Q: What does r2SCAN shifted to the HSE06 gap give for triclinic Sr2As6O11 (P1, #1)?
A: The refractive index at 589 nm (at 4° from c) is 1.90, the refractive index at 589 nm (at 46° from a) is 1.99 and the refractive index at 589 nm (at 42° from b) is 2.01.

Task: estimate the DFT (r2SCAN) result for FeRh2Pt (P4/mmm).
Answer: absorption of a small sphere in water (400 to 700 nm) 8.3 μm²/μm³ and absorption of a small sphere in water (700 to 1350 nm) 2.5 μm²/μm³

Q: What does DFT (r2SCAN) give for triclinic YbPbBa2O6 (P-1, #2)?
A: The magnetic moment is 0.00 μB/atom.

Task: estimate the hybrid DFT (HSE06) result for tetragonal AgPdEr2 (P4/mmm, #123) (remark: doubtful).
Answer: lowest optical phonon at the zone centre (negative if imaginary) 66.36 cm⁻¹